First-principles data

Compound, Symmetry, expt., Method, Remark, Result
orthorhombic FeCo6Al5, Cmmm, -, r2SCAN meta-GGA, -, energy above the ground-state hull 31 meV per atom; cohesive energy 4.71 eV/atom; N(EF) 0.31 per eV per atom; Sommerfeld constant without mass enhancement 8.8 mJ/(mol K²); volumetric mass density 6.60 g/cm^3
rhombohedral trichromium dicarbide (Cr3C2), R-3c, -, PBEsol+DMFT, -, electronic specific-heat coefficient γ 19.300 mJ/(mol K²)
rhombohedral Nd2(C3H2O6)3·6H2O, R32, -, r2SCAN+rVV10, -, vibrational contribution to the entropy at 50 K 69 J/(mol K); vibrational contribution to the entropy at 100 K 201 J/(mol K); vibrational contribution to the entropy at 200 K 461 J/(mol K); vibrational contribution to the entropy at 298 K 684 J/(mol K); vibrational contribution to the entropy at 600 K 1230 J/(mol K); vibrational contribution to the entropy at 1000 K 1744 J/(mol K)
rhombohedral Ta4Mo, R-3m, -, PBEsol+DMFT, -, electronic specific-heat coefficient γ 14.420 mJ/(mol K²)
"a-Ge–Se–S (15 at.% Ge, 35 at.% Se and 50 at.% S)", -, -, r2SCAN+rVV10, a learned potential made the glass, vibrational entropy at room temperature 4.35 k_B per atom; zero-point energy 36.3 meV per atom
rhombohedral Y3BiS6, R-3, -, r2SCAN+rVV10, -, vibrational contribution to the entropy at 50 K 36 J/(mol K); vibrational contribution to the entropy at 100 K 108 J/(mol K); vibrational contribution to the entropy at 200 K 235 J/(mol K); vibrational contribution to the entropy at 298 K 323 J/(mol K); vibrational contribution to the entropy at 600 K 491 J/(mol K); vibrational contribution to the entropy at 1000 K 616 J/(mol K)
CuAl2O4, I41/amd, "CuAl2O4 (Fd-3m): standard entropy = 111.3 J/(mol K) (298 K), heat capacity = 127.09 J/(mol K) (298 K)", "harmonic phonons (r2SCAN+U, with PBEsol+U's Born charges)", -, "vibrational entropy at 298 K (r2SCAN+U) 99.4 J/(mol K); r2SCAN+U harmonic constant-volume heat capacity at 298 K 119.7 J/(mol K); min ωph(q) over cell-doubling q (r2SCAN+U, < 0 if imaginary) 48 cm-1; ratio of upper to lower edge of the lowest phonon band gap (r2SCAN+U, 1 if no gap) 1; highest zone-centre mode frequency from r²SCAN+U, neglecting LO–TO splitting 771 cm-1; imaginary soft-mode frequency from r2SCAN with a Hubbard U correction (most negative value, 0 if none) 0 cm-1"
α-cristobalite SiO2, P41212, "heat capacity = 44.14 J/(mol K) (low cristobalite (α), 298 K)", "r2SCAN, harmonic, at constant volume", -, "constant-volume heat capacity at 298 K (r2SCAN, harmonic approximation) 44.1 J/(mol K)"
double perovskite Ba2MnReO6, -, -, "r2SCAN, quasi-harmonic to first order, at constant pressure, with the electrons' part, if any", -, r2SCAN isobaric heat capacity at room temperature 217 J/(mol K)
tetragonal YAg2Si2, I4/mmm, -, r2SCAN meta-GGA, -, energy above the ground-state hull 0.0 meV per atom; cohesive energy 4.26 eV/atom; N(EF) 0.19 per eV per atom; Sommerfeld constant without mass enhancement 2.25 mJ/(mol K²); volumetric mass density 6.52 g/cm^3
tetragonal SrMg2InGe, I4mm, -, r2SCAN meta-GGA, -, energy above the ground-state hull 14 meV per atom; cohesive energy 2.77 eV/atom; N(EF) 0.24 per eV per atom; Sommerfeld constant without mass enhancement 2.80 mJ/(mol K²); volumetric mass density 4.21 g/cm^3
monoclinic SrAl2GeO6, C2/c, -, r2SCAN meta-GGA, -, vibrational contribution to the entropy at 50 K 15 J/(mol K); vibrational contribution to the entropy at 100 K 50 J/(mol K); vibrational contribution to the entropy at 200 K 122 J/(mol K); vibrational contribution to the entropy at 298 K 184 J/(mol K); vibrational contribution to the entropy at 600 K 324 J/(mol K); vibrational contribution to the entropy at 1000 K 443 J/(mol K)